Simulation summary

Compound & Space group & Case & Method & Remark & Result \\
\hline
tetragonal YCu$_2$AlGa & I4mm, tetragonal & - & SevenNet-l3i5 (machine-learned potential) & - & elastic stiffness constant C$_{44}$ 22.14 GPa; Poisson's ratio (Hill) 0.390; aggregate compressional wave velocity V$_P$ 4.338 km s⁻¹; isotropic aggregate V$_S$ 1.842 km s⁻¹; Debye temperature from elastic wave velocities 239.2 K \\
trigonal PaO$_2$F & P3m1, trigonal & - & HSE06 hybrid DFT & - & theoretical band gap 4.75 eV \\
tetragonal ZrCrP & P4/nmm, tetragonal & - & r2SCAN meta-GGA & - & K$_0$ 141 GPa \\
orthorhombic K$_3$Ta$_2$NbO$_9$ & Cmmm, orthorhombic & - & DFT (PBEsol) & - & frequency of the lowest Γ-point optical mode (negative values denote imaginary frequencies) -142.0 cm⁻¹; direction-averaged optical dielectric constant 5.771; isotropically averaged refractive index n(λ → ∞) 2.402 \\
hexagonal Ti$_3$Si$_2$ & P6$_3$/mmc, hexagonal & species: N2 & r2SCAN meta-GGA & - & −ΔE$_{rxn}$ for N$_2$ uptake 6.89 eV per molecule; gravimetric N$_2$ uptake in the first step 2.8 % \\
pharmacolite (CaHAsO$_4$·2H$_2$O) & - & negative charge carriers (e⁻) & HSE06 with spin–orbit coupling & - & Seebeck coefficient S at room temperature and doping concentration 1e+18 cm⁻³ -408 μV K⁻¹; Seebeck coefficient S at room temperature and doping concentration 1e+19 cm⁻³ -217 μV K⁻¹; Seebeck coefficient S at room temperature and doping concentration 1e+20 cm⁻³ -70 μV K⁻¹ \\
monoclinic In$_2$Ta$_3$Cl$_9$ & C2/m, monoclinic & - & r2SCAN+rVV10 & - & dE_g/dP -39.3 meV/GPa; theoretical hydrostatic deformation potential of the gap (dE_g/dlnV) 0.81 eV; theoretical rate of change of the minimum vertical gap with the natural logarithm of volume 0.88 eV; bulk modulus B 20.7 GPa \\
Zn3STe2 & Imm2 & - & Stillinger-Weber (force field) & - & frequency of the lowest Γ-point optical mode (negative values denote imaginary frequencies) 80.85 cm⁻¹ \\
NiPSe3 & C2/m & at 300 K & r2SCAN+rVV10 & - & κ$_L$,a 11 W/(m·K); b-axis lattice thermal conductivity 10 W/(m·K); κ$_L$ along c 2.3 W/(m·K) \\
monoclinic MnCoSn$_4$ & C2/m, monoclinic & Fe$_\text{Co}$ defect, 1 in every 4 substituted & r2SCAN meta-GGA & doubtful & substitution energy 0.24 eV \\
orthorhombic Mn$_4$BeAlB$_4$ & Pmma, orthorhombic & double counting: fixed, bands: pbesol, kelvin: 600 & PBEsol+DMFT at 600 K with a fixed double counting & - & share of the density of states projected onto magnetic ions at the poorer gap edge in dynamical mean-field theory (0 if there is no gap or a wide band sets it) 0.00 % \\
monoclinic Cs$_5$FeO$_4$ & P2$_1$/c, monoclinic & - & r2SCAN+U+rVV10 & - & G-modulus 9.4 GPa; Young modulus 25.4 GPa; ν 0.34; density 5.08 g/cm^3; bulk modulus B 26.4 GPa; universal anisotropy factor A$_U$ 1.1 \\